NbCo2Zn (Fm-3m), biaxially strained by +1.2% in the (001) plane by optB88-vdW => density of electronic states g(E) within roughly 0.2 eV on either side of the Fermi level 0.726 states/eV per atom, mean Fermi speed 2.175 10⁵ m/s, spin polarization around the Fermi energy 44.17 %, highest spin moment of any atom 0.494 μ_B
SrScB12 (P4/mmm) by DFT-r2SCAN => magnitude of the Sc quadrupole coupling constant 0.361 MHz, highest zero-field quadrupole resonance frequency of the Sc nuclei 0.077 MHz
C8H14Cl5InN6O3 (P-1) by r²SCAN+rVV10 => enthalpy of formation -0.59 eV atom⁻¹
Y8RhGa3 (P63mc) by DFT-r2SCAN => Y-4d N(EF) per eV per Y atom 0.095, Rh-4d N(EF) per eV per Rh atom 0.036, Ga-4s N(EF) per eV per Ga atom 0.002, Ga-4p N(EF) per eV per Ga atom 0.033